Calculated properties

LiNbO3-type zinc tin trioxide (R3c), +1.5% biaxial strain in the (11-20) plane | HSE06 | strain normal to the (11-20) plane -1.247 %